Ni2Pt3Au2 (space group I4/mmm)
functional: r2SCAN meta-GGA
cell volume: 205.5 Å³
number of atoms in the cell: 14

hexagonal Li3P (space group P63/mmc)
functional: DFT (PBEsol)
remark: doubtful
unit cell volume (Z = 2): 117.1 Å³
volume per atom: 14.64 Å³

rock-salt YbSe (space group Fm-3m)
functional: r²SCAN+rVV10
conventional cell volume: 193.4 Å³
number of atoms in the cell: 8

Mg2ZnAl (space group P4mm)
functional: PET-OMat-S (machine-learned potential)
unit cell volume: 76.22 Å³
number of atoms in the cell: 4

Mg2AlGe (space group P21/m)
functional: r2SCAN meta-GGA
unit cell volume: 154.2 Å³
number of formula units Z: 2

CaP2O6 (space group C2/m)
functional: DFT (PBEsol)
unit cell volume (Z = 2): 239.7 Å³

ZnBe2MoN4 (space group I-4)
functional: r2SCAN meta-GGA
unit cell volume (Z = 2): 156.6 Å³
volume per atom: 9.790 Å³

SnGe4Pb7 (space group P3m1)
functional: optB86b-vdW
volume of the unit cell: 337.9 Å³
number of formula units Z: 1